DFT results

compound  space group  system  theory  result
Rb1 Sb2  C2/m  T = 600 K  r²SCAN+rVV10  frequency below which heat is carried (50%) 28 cm-1; frequency below which heat is carried (90%) 69 cm-1
Sc8GeP3Se4  R-3m  -  r2SCAN  volume 19.9 Å³/atom